Simulation summary

ensemble Monte Carlo (on r2SCAN's valleys corrected by HSE06) predicts that MgZnO₂ (space group P3m1, trigonal) has an electron peak velocity v_peak of 2.68 10⁷ cm/s, a field required for 90% of maximum electron velocity of 340 kV/cm, a longitudinal electron mobility (∥ E, Monte Carlo) of 380 cm² V⁻¹ s⁻¹, an electron ⟨E⟩ at 300 kV/cm of 0.220 eV, an electron v_avg from x = 0 to 50 nm under an applied field of 300 kV/cm of 2.04 10⁷ cm/s and a v_drift (electrons, F = 300 kV/cm) of 2.20 10⁷ cm/s.